When Pd3AuSn (C2/c) is calculated with r²SCAN, the absorption of a small sphere in water (400 to 700 nm) is 23 μm²/μm³ and the absorption of a small sphere in water (700 to 1350 nm) is 5.7 μm²/μm³.
We ran HSE06 on Li2FeV(P2O7)2 (P1, #1) and found that its calculated band gap is 2.62 eV.
When Zr4GaSnC2 (P-6m2, #187) is calculated with HSE06, the calculated band gap is 0.00 eV.
We ran PBEsol on AgPbBi2Te4 (P2/m) (at 2 GPa) and found that its lattice constant a is 7.410 Å, its lattice constant b is 4.579 Å, its lattice constant c is 7.446 Å, its density is 8.799 g/cm³ and its mean distance to the nearest neighbour is 3.032 Å.
When Tb2Ti2O5S2 (I4/mmm, #139) is calculated with r2SCAN shifted to the HSE06 gap (remark: 4f levels left out), the calculated onset above band gap is 0.88 eV, the onset of direct absorption at 10 per μm is 3.62 eV, the direct absorption at 589 nm is 0.035 per μm and the efficiency of an ideal solar cell 0.5 μm thick by direct absorption is 5.9 %.
We ran r²SCAN on Ca5InGa2 (I4/mcm, #140) and found that its states at the Fermi level is 0.55 per eV per atom.
When Ti3Se4(10-10) on a PbSe(110) substrate is calculated with r2SCAN+rVV10, the shortest distance across is 2.49 Å.
When Mn4CoAuN2 (P-6m2, #187) is calculated with r2SCAN + spin-orbit coupling, the orbital moments (spins along a, Co) is 0.061 μB, the orbital moments (spins along a, Au) is 0.016 μB, the orbital moments (spins along c, Co) is 0.081 μB and the orbital moments (spins along c, Au) is 0.002 μB.
We ran r²SCAN on MnPd2Pt2 (C2/m, #12) and found that its bulk modulus is 196 GPa.
We ran r2SCAN-L on Cr3Si (Fm-3m, #225) (remark: doubtful) and found that its density of states within about 0.2 eV of the Fermi level is 0.494 states/eV per atom, its mean Fermi velocity is 2.808 10⁵ m/s, its spin polarisation near the Fermi level is -83.27 % and its largest spin moment on one atom is 1.634 μB.
When CsTbCdSe3 (Cmcm) is calculated with r2SCAN+rVV10 and r2SCAN, the hole Frohlich coupling is 2.45, the hole polaron binding is 50 meV, the hole polaron mass is 1.2 m_e and the mean longitudinal polar phonon is 20 meV.
We ran r²SCAN on Ti5Ru3 (P4/mmm, #123) and found that its plasma frequency is 3.88 eV, its rms Fermi velocity is 3.67 ×10⁵ m/s, its resistivity times mean free path is 12.9 ×10⁻¹⁶ Ω m², its lowest plasma frequency is 2.00 eV, its highest plasma frequency is 4.54 eV and its resistivity times mean free path along best axis is 9.43 ×10⁻¹⁶ Ω m².
We ran r²SCAN on GdNiC2 (Amm2, #38) and found that its plasma frequency is 1.84 eV, its rms Fermi velocity is 2.55 ×10⁵ m/s, its resistivity times mean free path is 41.6 ×10⁻¹⁶ Ω m², its lowest plasma frequency is 1.32 eV, its highest plasma frequency is 2.54 eV and its resistivity times mean free path along best axis is 24.1 ×10⁻¹⁶ Ω m².
When Y2Sc2C3 (C2/m, #12) is calculated with r²SCAN, the mean Bader charge (Y) is 1.81 e, the mean Bader charge (Sc) is 1.66 e and the mean Bader charge (C) is -2.31 e.
We ran r2SCAN + spin-orbit coupling on SrAgPoF (P4/nmm, #129) and found that its valence spin splitting is 0.00 meV, its valence spin splitting coefficient α is 0.00 eV Å, its conduction spin splitting is 0.00 meV and its conduction spin splitting coefficient α is 0.00 eV Å.
When SrAl2O(BO3)2 (R32, #155) is calculated with r²SCAN, the calculated band gap is 5.28 eV.